* kesterite Ag2ZnSnTe4: HSE calculated Eg 0.88 eV
* monoclinic CuP2 in P2_1/c, No. 14: r²SCAN energy separation between the two highest valence bands 0.31 eV
* monoclinic Ca2MgRuO6 in P2_1/c, No. 14, temp. 300 K: r²SCAN frequency at 50% cumulative lattice thermal conductivity 84 cm^-1, frequency at 90% cumulative lattice thermal conductivity 194 cm^-1
* SrEuCa2Mg2P2As2 in Cm, 1 + 1 superlattice: mBEEF largest atomic spin magnetic moment 6.744 μ_B